DFT results

1. Ga2ZnAu6 (space group C2/m): r2SCAN meta-GGA energy above hull (E_hull) 79 meV per atom, E_coh per atom 3.17 eV per atom, N(E_F) 0.26 per eV per atom, Sommerfeld parameter γ from the bare DOS at E_F 5.49 mJ/(mol K²), theoretical density 13.59 g/cc, ΔH_f (incl. SOC) -0.092 eV per atom
2. SnZnCu2Te2Se2 (space group Fmm2): r2SCAN+rVV10 energy above hull (E_hull) 46 meV per atom, E_coh per atom 3.31 eV per atom, N(E_F) 0.04 per eV per atom, Sommerfeld parameter γ from the bare DOS at E_F 0.72 mJ/(mol K²), theoretical density 5.91 g/cc, ΔH_f (incl. SOC) -0.328 eV per atom